## monoclinic RhTe2Br (space group C2/m)
r2SCAN + spin-orbit coupling results
spin-orbit-induced spin splitting in the valence band: 0.00 meV
valence-band spin-splitting strength αv: 0.00 eV Å
conduction-band spin splitting Δc: 0.00 meV
conduction-band spin-splitting constant α: 0.00 eV Å

## hexagonal KAl3Ge2O9 (space group P6_3/mmc)
r2SCAN + spin-orbit coupling results
spin-orbit-induced spin splitting in the valence band: 0.00 meV
valence-band spin-splitting strength αv: 0.00 eV Å
conduction-band spin splitting Δc: 0.00 meV
conduction-band spin-splitting constant α: 0.00 eV Å

## triclinic Ba8Bi4O17 (space group P1)
r2SCAN + spin-orbit coupling results
spin-orbit-induced spin splitting in the valence band: 4 meV
valence-band spin-splitting strength αv: 0.14 eV Å
conduction-band spin splitting Δc: 5 meV

## Ba2SrBN3 (space group P4/mmm)
r2SCAN + spin-orbit coupling results
spin-orbit-induced spin splitting in the valence band: 0.00 meV
valence-band spin-splitting strength αv: 0.00 eV Å
conduction-band spin splitting Δc: 0.00 meV
conduction-band spin-splitting constant α: 0.00 eV Å